DFT results

With HSE06, we obtain for Mg2Mn3O8 in P63mc a unit cell volume of 262.9 Å³, a number of formula units Z of 2 and a volume per atom of 10.11 Å³.
Calculations on Sr4Cd5La in P4/mmm with HSE06 yield a unit cell volume (Z = 1) of 332.4 Å³.
With r2SCAN, we obtain for La2PdPt3Sn4 in P-4m2 a unit cell volume of 227.3 Å³ and a number of formula units Z of 1.
Calculations on C2H8CoMoN2O4 in P21/c with r2SCAN+rVV10 yield a unit cell volume (72 atoms) of 658.1 Å³.
With SevenNet-0 (machine-learned potential), we obtain for Nb6GaPt in Pm-3 a unit cell volume of 141.1 Å³ and a number of formula units Z of 1.
With r2SCAN+rVV10, we obtain for KNaAl2Sb8 in P21/m a unit cell volume of 759.4 Å³ and a number of formula units Z of 2.
With PBEsol, we obtain for CaRuPb2O6 in R-3 a unit cell volume (hexagonal axes, Z = 3) of 405.9 Å³.
With r2SCAN, we obtain for SrBi3 in Pm-3m a unit cell volume (Z = 1) of 129.0 Å³.
With PBEsol, we obtain for CaPbTi2O6 in Pmm2 a unit cell volume of 125.6 Å³ and a number of atoms in the cell of 10.
With PET-OMat-S (machine-learned potential), we obtain for AgGaSe2 in R-3m a unit cell volume (hexagonal axes, 12 atoms) of 299.8 Å³ and a volume per atom of 24.98 Å³.
Calculations on 3R-NbS2 in R3m with LDA yield a unit cell volume (hexagonal axes) of 162.1 Å³ and a number of formula units Z of 3.
Calculations on Bi2O2Te in I4/mmm with PBEsol yield a unit cell volume of 198.8 Å³, a number of atoms in the cell of 10 and a volume per atom of 19.88 Å³.
With PET-OMAD-S (machine-learned potential), we obtain for VRh8 in I4/mmm a unit cell volume (Z = 2) of 240.3 Å³.
With HSEsol+SOC, we obtain for TaIrCu in Cmcm a unit cell volume of 177.8 Å³ and a number of formula units Z of 4.
With PET-OMat-S (machine-learned potential), we obtain for Cd3In3Bi3SeS2 in Cm a unit cell volume (Z = 2) of 815.3 Å³.
Calculations on Ta in Fm-3m with vdW-DF-cx yield a unit cell volume of 73.47 Å³ and a number of atoms in the cell of 4.